Simulation summary

r2SCAN predicts that Ir3La (R-3m) has an occupation n_5d per La atom of 2.2, a band center ε_5d − EF of occupied La states of -2.95 eV, an occupation n_4f per La atom of 0.2, a band center ε_4f − EF of occupied La states of -1.88 eV, an occupation n_5d per Ir atom of 7.9 and a band center ε_5d − EF of occupied Ir states of -2.94 eV. r²SCAN+rVV10 predicts that VSiTe (P4/nmm) has a Vzz at the Te nucleus of -7.54 ×10²¹ V/m² and a ηQ(Te) of 0.13.